Calculated properties

* Ta<sub>3</sub>VPt<sub>4</sub>Al<sub>4</sub> (No. 215): DFT (r2SCAN) unit-cell volume 215.3 Å³, number of atoms in the cell 12
* BaSrTlInI<sub>6</sub> (No. 146): DFT (LDA) conventional cell volume (hexagonal axes, Z = 3) 1337 Å³
* Pt<sub>6</sub>Sb (No. 176): DFT (r2SCAN) conventional cell volume 224.7 Å³, number of atoms in the cell 14
* Co<sub>3</sub>Al<sub>2</sub> (No. 139): DFT-PBEsol unit cell volume (Z = 2) 112.3 Å³, volume per atom 11.23 Å³
* In4PAs2Sb (I-42m): DFT-PBEsol volume of the unit cell (16 atoms) 463.3 Å³, volume per atom 28.95 Å³
* SbF<sub>3</sub> (No. 40): PBEsol+D3(BJ) unit-cell volume 237.1 Å³, number of atoms in the cell 16
* cubic CsSnBr<sub>3</sub>: LAK unit cell volume 203.1 Å³, number of atoms in the cell 5
* MnScN<sub>2</sub> (No. 141): DFT (r2SCAN) cell volume V (32 atoms) 338.6 Å³, volume per atom 10.58 Å³
* WSTe (No. 160): PBE+D3(BJ) cell volume V (hexagonal axes) 182.3 Å³, number of formula units Z 3, volume per atom 20.25 Å³
* LiSr<sub>3</sub>SbO<sub>6</sub> (No. 167): revPBE unit cell volume (hexagonal axes, Z = 6) 984.7 Å³
* CsNbCl<sub>6</sub> (No. 148): DFT-PBE cell volume V (hexagonal axes) 861.4 Å³, number of formula units Z 3
* CoZnSiO<sub>4</sub> (No. 74): PET-OMat-S (machine-learned potential) unit cell volume (Z = 4) 284.2 Å³
* Sr<sub>2</sub>SBr<sub>2</sub> (No. 166): PET-OMAD-S+D3(BJ) (machine-learned potential) unit cell volume (hexagonal axes) 451.4 Å³, number of atoms in the cell 15
* GaAl<sub>3</sub>As<sub>3</sub>Sb (No. 46): DFT-PBEsol cell volume 780.5 Å³, number of formula units Z 4
* KTiNbO<sub>5</sub> (No. 62): DFT (r2SCAN) cell volume V (32 atoms) 449.6 Å³, volume per atom 14.05 Å³
* Ge<sub>3</sub>Bi<sub>2</sub>Se<sub>6</sub> (No. 160): r2SCAN+rVV10 volume of the unit cell (hexagonal axes) 846.9 Å³, number of atoms in the cell 33